Au in R-3m, point defect V_Au^0, 27-atom cell | HISS (remark: doubtful) | mean density of states in a window of roughly ±0.4 eV centred on E_F: 0.196 states/eV per atom
AlInCaF6 in P312, free holes | r2SCAN + SOC | peak τ-scaled power factor σS²/τ at room temperature: 13 ×10¹⁰ W/(m K² s) | peak τ-scaled power factor σS²/τ at 600 K: 24 ×10¹⁰ W/(m K² s) | peak τ-scaled power factor σS²/τ at 900 K: 25 ×10¹⁰ W/(m K² s)
WVNbTaTe8 in Cm, +1.5% biaxial strain in the (100) plane | DFT (LDA) (remark: doubtful) | magnetization M: 0.12 μ_B/atom
MnAl2Ge, (001) film, about 8 Å thick (on the ordered crystal's own axes), with Tl for the outermost Al | hybrid DFT (HSE06) | calculated band-gap energy: 0.00 eV
CdHgMg2S4 in I-42m, point defect Li_Cd, in the growth that favours it most | r2SCAN with HSE06 band edges | defect formation energy at the valence band maximum (q = +1): 0.32 eV | defect formation energy at the valence band maximum (q = -1): 1.70 eV
AgCaSb in Pnma | DFT (r2SCAN) | 44 component of the elastic stiffness tensor in Voigt notation: 37.3 GPa | 55 component of the elastic stiffness tensor in Voigt notation: 23.0 GPa | 66 component of the elastic stiffness tensor in Voigt notation: 24.1 GPa
Pb3CaF8 in Pm-3m | DFT-PBEsol | isotropic shear modulus μ (Hill approximation): 27.35 GPa | isotropic Young's modulus in the Voigt–Reuss–Hill (VRH) scheme: 73.54 GPa | ω_max(Γ) of the simulation cell: 346.1 1/cm | ΔE_mix vs. Fm-3m CaF2 and Fm-3m PbF2: 11.78 meV/atom | Poisson's ratio (Hill): 0.344 | polycrystalline P-wave velocity: 4.058 km s⁻¹
ScAuBa2O4 in P4/mmm, at 300 K | DFT (r2SCAN) | cutoff frequency for 50% of the phonon heat transport: 63 1/cm | cutoff frequency for 90% of the phonon heat transport: 347 1/cm
AlGa3Ni4 in R3 | DFT (r2SCAN) | per-atom electron population of the occupied Al(3p) states: 2.3 | occupied Al 3p band centre relative to E_F: -4.25 eV
orthorhombic perovskite GaYO3, point defect Cr_Ga, in the growth that favours it most | r2SCAN with HSE06 band edges (remark: Its formation energy is below zero at every Fermi level, so either the crystal takes up this defect in bulk, or a competing phase that would limit it isn't listed) | ΔH_f (E_F = E_VBM + E_g/2): -0.18 eV
In3Y9N2 in P-3m1 | BEEF-vdW | mean density of states in a window of roughly ±0.4 eV centred on E_F: 0.717 states/eV per atom
3C-SiC, Cl_i diffusion, charge state +1 | hybrid DFT (HSE06) (remark: this method missed its lab check) | energy barrier for migration in three dimensions: 1.77 eV
CoHgBr4 in P-42c | r2SCAN+U+rVV10 | m(Co): 2.60 Bohr magnetons | m(Br): 0.04 Bohr magnetons
W2B in I4/mcm, point defect Sr_W, 1 in 16 | DFT-PBEsol | mean density of states in a window of roughly ±0.4 eV centred on E_F: 0.511 states/eV per atom
ReNa3H6 in Fm-3m | SCAN | mean density of states in a window of roughly ±0.2 eV centred on E_F: 0.406 states/eV per atom | spin polarization near E_F: -100 % | largest local spin magnetic moment μ_spin: 1.874 Bohr magnetons
SrLi4P2 in R-3m | DFT (r2SCAN) | hole effective mass m_h* in the (001) plane: 0.49 mₑ | hole effective mass along c: 1.7 mₑ
La10OSe14 in I4_1/acd | r2SCAN0 | calculated band-gap energy: 3.22 eV
AlAg3Y in P2_1/m | DFT (r2SCAN) | maximum ρλ over the transport axes: 29.1 ×10⁻¹⁶ Ω m²
VMgB4 in Immm | DFT (r2SCAN) | mean Bader charge on magnesium atoms: 1.68 e | mean Bader charge on vanadium atoms: 1.32 e | mean Bader charge on boron atoms: -0.75 e
Mn8Si(110) surface in I4/mmm, 5.2 Å film | PBEsol+DMFT | highest long-lived on-site d-electron moment in the paramagnetic (PM) phase: 2.999 Bohr magnetons | maximum short-time (τ = 0) d-shell moment: 3.288 Bohr magnetons
scheelite MoRaO4 | DFT (r2SCAN) | electric field gradient V_zz at Ra: -14.3 ×10²¹ V/m² | η_Q(Ra): 0.00 | electric field gradient V_zz at Mo: 3.24 ×10²¹ V/m² | η_Q(Mo): 0.00 | absolute value of the nuclear quadrupole coupling constant of molybdenum: 1.73 MHz | maximum molybdenum nuclear quadrupole resonance (NQR) frequency: 0.518 MHz
C22H22Cl2CuN2O8S2 in P-1 | r2SCAN+rVV10 | per-atom electron population of the occupied N(2p) states: 3.6 | occupied N 2p band centre relative to the VBM: -5.32 eV | per-atom electron population of the occupied H(1s) states: 0.7 | occupied H 1s band centre relative to the VBM: -5.73 eV | per-atom electron population of the occupied Cu(3d) states: 9.4 | occupied Cu 3d band centre relative to the VBM: -2.24 eV
hexagonal YCu5(10-10) grown on orthorhombic SrNb6O16(010) | r2SCAN+rVV10 | shortest distance across the interface: 2.07 angstrom | potential step due to the interface dipole: -1.80 eV
K3SbTe3 in P2_13 | r2SCAN+rVV10 and r2SCAN | maximum effective transverse piezoelectric stress constant of a clamped thin film: 0.02 C/m² | highest piezoelectric harvester figure of merit: 0 GPa